Simulation summary

compound & space group & theory & result \\
\hline
Ra3Bi2MgO9 & P-3m1 & DFT-r2SCAN & Ra 6d partial density of states at the Fermi level per eV per Ra atom 0.002; Bi 6s partial density of states at the Fermi level per eV per Bi atom 0.00; Bi 6p partial density of states at the Fermi level per eV per Bi atom 0.001; O 2p partial density of states at the Fermi level per eV per O atom 0.060 \\
Au3 Ca2 Sn1 Zn4 & P-4m2 & DFT-r2SCAN & Ca 3d partial density of states at the Fermi level per eV per Ca atom 0.56; Au 5d partial density of states at the Fermi level per eV per Au atom 0.066; Zn 3d partial density of states at the Fermi level per eV per Zn atom 0.007; Sn 5s partial density of states at the Fermi level per eV per Sn atom 0.061; Sn 5p partial density of states at the Fermi level per eV per Sn atom 0.42 \\
Mo9 Rb2 S11 & R-3c & DFT-r2SCAN & Mo 4d partial density of states at the Fermi level per eV per Mo atom 0.75; S 3p partial density of states at the Fermi level per eV per S atom 0.27 \\
Au2 Ca1 Sn1 & Fm-3m & DFT-r2SCAN & Ca 3d partial density of states at the Fermi level per eV per Ca atom 0.34; Au 5d partial density of states at the Fermi level per eV per Au atom 0.079; Sn 5s partial density of states at the Fermi level per eV per Sn atom 0.023; Sn 5p partial density of states at the Fermi level per eV per Sn atom 0.58 \\
Ag1 Cu1 Zn4 & P4/mmm & DFT-r2SCAN & Cu 3d partial density of states at the Fermi level per eV per Cu atom 0.049; Ag 4d partial density of states at the Fermi level per eV per Ag atom 0.025; Zn 3d partial density of states at the Fermi level per eV per Zn atom 0.004 \\
Mn2 Se6 Ti1 & C2/m & r2SCAN+rVV10 & Mn 3d partial density of states at the Fermi level per eV per Mn atom 0.11; Ti 3d partial density of states at the Fermi level per eV per Ti atom 0.22; Se 4p partial density of states at the Fermi level per eV per Se atom 0.064 \\
C15 EuIr$_{2}$ & - & DFT-r2SCAN & Eu 5d partial density of states at the Fermi level per eV per Eu atom 0.19; Eu 4f partial density of states at the Fermi level per eV per Eu atom 1.94; Ir 5d partial density of states at the Fermi level per eV per Ir atom 1.01 \\
CaPt2Zn9 & I41/amd & DFT-r2SCAN & Ca 3d partial density of states at the Fermi level per eV per Ca atom 0.81; Pt 5d partial density of states at the Fermi level per eV per Pt atom 0.30; Zn 3d partial density of states at the Fermi level per eV per Zn atom 0.010 \\
Al2 Cu1 Pt1 & Fm-3m & DFT-r2SCAN & Pt 5d partial density of states at the Fermi level per eV per Pt atom 0.12; Cu 3d partial density of states at the Fermi level per eV per Cu atom 0.068; Al 3p partial density of states at the Fermi level per eV per Al atom 0.22 \\
RhPt12In3 & P4/mmm & DFT-r2SCAN & Rh 4d partial density of states at the Fermi level per eV per Rh atom 1.35; Pt 5d partial density of states at the Fermi level per eV per Pt atom 0.87; In 5s partial density of states at the Fermi level per eV per In atom 0.082; In 5p partial density of states at the Fermi level per eV per In atom 0.084 \\
Au1 Gd1 Pb1 & F-43m & DFT-r2SCAN & Gd 5d partial density of states at the Fermi level per eV per Gd atom 0.045; Gd 4f partial density of states at the Fermi level per eV per Gd atom 0.003; Au 5d partial density of states at the Fermi level per eV per Au atom 0.001; Pb 6s partial density of states at the Fermi level per eV per Pb atom 0.00; Pb 6p partial density of states at the Fermi level per eV per Pb atom 0.013 \\
Ni6Cu5Ge & Immm & DFT-r2SCAN & Ni 3d partial density of states at the Fermi level per eV per Ni atom 0.79; Cu 3d partial density of states at the Fermi level per eV per Cu atom 0.17; Ge 4s partial density of states at the Fermi level per eV per Ge atom 0.067; Ge 4p partial density of states at the Fermi level per eV per Ge atom 0.22 \\
Ba1 Pd1 Pt1 Sn2 & P4/nmm & DFT-r2SCAN & Ba 5d partial density of states at the Fermi level per eV per Ba atom 0.56; Pd 4d partial density of states at the Fermi level per eV per Pd atom 0.27; Pt 5d partial density of states at the Fermi level per eV per Pt atom 0.23; Sn 5s partial density of states at the Fermi level per eV per Sn atom 0.044; Sn 5p partial density of states at the Fermi level per eV per Sn atom 0.60 \\
Cu1 Ge1 Sn1 Te3 & P2$_{1}$/m & r2SCAN+rVV10 & Cu 3d partial density of states at the Fermi level per eV per Cu atom 0.26; Sn 5s partial density of states at the Fermi level per eV per Sn atom 0.13; Sn 5p partial density of states at the Fermi level per eV per Sn atom 0.16; Ge 4s partial density of states at the Fermi level per eV per Ge atom 0.25; Ge 4p partial density of states at the Fermi level per eV per Ge atom 0.11; Te 5s partial density of states at the Fermi level per eV per Te atom 0.010 \\
Au3 Sn5 Sr2 & Ibam & DFT-r2SCAN & Sr 4d partial density of states at the Fermi level per eV per Sr atom 0.28; Au 5d partial density of states at the Fermi level per eV per Au atom 0.10; Sn 5s partial density of states at the Fermi level per eV per Sn atom 0.068; Sn 5p partial density of states at the Fermi level per eV per Sn atom 0.41 \\
Ir5 Mg1 Sc4 & P4/mmm & DFT-r2SCAN & Sc 3d partial density of states at the Fermi level per eV per Sc atom 0.16; Ir 5d partial density of states at the Fermi level per eV per Ir atom 0.16 \\